| crystal | space group | theory | result |
|---|---|---|---|
| Cl18LuNb6Tl | R3, No. 146 | r2SCAN | field gradient Vzz (Tl) -2.11 ×10²¹ V/m²; field gradient's asymmetry (Tl) 0.00; field gradient Vzz (Lu) -1.21 ×10²¹ V/m²; field gradient's asymmetry (Lu) 0.00; quadrupole coupling size (Lu) 102 MHz; highest NQR line (Lu) 21.9 MHz |
| AgCl3RbTl | P21/m, No. 11 | r2SCAN+rVV10 | field gradient Vzz (Rb) -2.51 ×10²¹ V/m²; field gradient's asymmetry (Rb) 0.34; quadrupole coupling size (Rb) 8.11 MHz; highest NQR line (Rb) 4.13 MHz; field gradient Vzz (Tl) 6.35 ×10²¹ V/m²; field gradient's asymmetry (Tl) 0.37 |